First-principles data

We ran r2SCAN+rVV10 on C<sub>18</sub>H<sub>14</sub>Cl<sub>2</sub>PdSe<sub>2</sub> (P-1) and found that its mean Bader charge (Pd) is 0.41 e, its mean Bader charge (C) is -0.07 e, its mean Bader charge (H) is 0.07 e, its mean Bader charge (Se) is 0.51 e and its mean Bader charge (Cl) is -0.58 e. When CoGaF5 (C2/c) is calculated with r2SCAN+U, the mean Bader charge (Co) is 1.60 e, the mean Bader charge (Ga) is 2.23 e and the mean Bader charge (F) is -0.77 e. When Y2HfAl9 (P4/mmm) is calculated with r2SCAN meta-GGA, the mean Bader charge (Y) is 1.23 e, the mean Bader charge (Hf) is 0.74 e and the mean Bader charge (Al) is -0.36 e. When ScTiO (P4/nmm) is calculated with r2SCAN meta-GGA, the mean Bader charge (Sc) is 1.58 e, the mean Bader charge (Ti) is -0.05 e and the mean Bader charge (O) is -1.54 e.